First-principles data

At the r2SCAN+rVV10 level, Bi₂OS₂ (P4/nmm) shows a unit cell volume of 216.8 Å³ and a number of formula units Z of 2.
At the PBEsol level, TlPO4 (Cmcm) shows a unit cell volume (Z = 4) of 316.3 Å³.
At the HISS level, Al₂B₂N₂SbAs (Cm) shows a unit cell volume of 210.2 Å³ and a number of atoms in the cell of 16.
According to HSEsol, Mg₄CdTe₅ (P3m1) has a unit cell volume (20 atoms) of 666.2 Å³ and a volume per atom of 33.31 Å³.
According to r²SCAN, Ba₃BiSnO₄ (P4/nmm) has a unit cell volume (Z = 2) of 388.3 Å³.
According to PBEsol, Pr2Fe3Co6Si9 (I4/mmm) has a unit cell volume (80 atoms) of 1014 Å³.
At the r²SCAN level, BaSiN₂ (Cmce) shows a unit cell volume (Z = 8) of 487.7 Å³.
At the r²SCAN level, L21 Co₂TaGa shows a unit cell volume of 206.2 Å³ and a number of atoms in the cell of 16.
At the PBEsol level, AlBO₃ (aluminum orthoborate) (C2/c) shows a unit cell volume (40 atoms) of 300.8 Å³ and a volume per atom of 7.520 Å³.
At the PET-OMAD-S (machine-learned potential) level, LaW₂SiGeC (P4mm) shows a unit cell volume of 98.46 Å³ and a number of formula units Z of 1.
At the r2SCAN+U level, BaFeSi4O10 (P4/ncc) shows a unit cell volume (Z = 4) of 922.9 Å³.
According to r²SCAN, GaHfBO₅ (P-1) has a unit cell volume (Z = 2) of 163.2 Å³.
According to LDA+U, SnPbZrTiO₆ (Pmm2) has a unit cell volume (Z = 1) of 131.3 Å³ and a volume per atom of 13.13 Å³.
According to r²SCAN, Pt3Pb7 (Im-3m) has a unit cell volume (Z = 4) of 1021 Å³.
According to PBE, HfTiSi₄ (F222) has a unit cell volume of 366.2 Å³, a number of atoms in the cell of 24 and a volume per atom of 15.26 Å³.
At the PBE+D3(BJ) level, W₂S₃Se (P3m1) shows a unit cell volume of 108.0 Å³, a number of atoms in the cell of 6 and a volume per atom of 17.99 Å³.
At the MACE-MPA-0 (machine-learned potential) level, TaNbN₂ (P-6) shows a unit cell volume of 137.7 Å³ and a number of atoms in the cell of 12.
According to SevenNet-0 (machine-learned potential), Ir5Al7 (P3m1) has a unit cell volume (12 atoms) of 176.7 Å³.
At the MACE-MPA-0 (machine-learned potential) level, Ti₅MoCu₄ (P4/mmm) shows a unit cell volume of 148.4 Å³, a number of atoms in the cell of 10 and a volume per atom of 14.84 Å³.
According to PET-OMAD-S (machine-learned potential), BaLaSi₂ (Cmcm) has a unit cell volume of 444.7 Å³ and a number of atoms in the cell of 16.
According to LDA, MoP (molybdenum phosphide) (Cmcm) has a unit cell volume of 108.3 Å³ and a number of atoms in the cell of 8.
At the MACE-MPA-0 (machine-learned potential) level, AgBO₂ (silver metaborate) (C2/m) shows a unit cell volume of 213.8 Å³, a number of atoms in the cell of 16 and a volume per atom of 13.37 Å³.
According to r2SCAN+rVV10, CrF2 (P21/c) has a unit cell volume of 76.68 Å³, a number of formula units Z of 2 and a volume per atom of 12.78 Å³.
At the PBEsol level, LaWO₄ (I4₁/a) shows a unit cell volume (24 atoms) of 334.6 Å³.
At the AM05 level, TiSiO₄ (titanium orthosilicate) (I4₁/a) shows a unit cell volume (Z = 4) of 211.6 Å³ and a volume per atom of 8.815 Å³.
According to PET-OMAD-S (machine-learned potential), TaRu₂ (I4₁/amd) has a unit cell volume (24 atoms) of 352.6 Å³.
According to r²SCAN, ZnGa₂SiN₄ (I-42m) has a unit cell volume (16 atoms) of 172.5 Å³.
According to rev-vdW-DF2, fcc iridium has a unit cell volume of 57.54 Å³ and a number of atoms in the cell of 4.
At the r2SCAN+D3(BJ) level, Pd3In2S2 (R-3m) shows a unit cell volume (hexagonal axes) of 389.0 Å³ and a number of formula units Z of 3.
At the PET-OMat-S (machine-learned potential) level, Mo₄W₅ (C2/m) shows a unit cell volume (Z = 2) of 288.0 Å³ and a volume per atom of 16.00 Å³.
According to MACE-MPA-0 (machine-learned potential), Gd2MnCo2 (Immm) has a unit cell volume (Z = 2) of 185.5 Å³.
At the r2SCAN+rVV10 level, K₃BiPu₃S₈ (R-3m) shows a unit cell volume (hexagonal axes, 45 atoms) of 1261 Å³.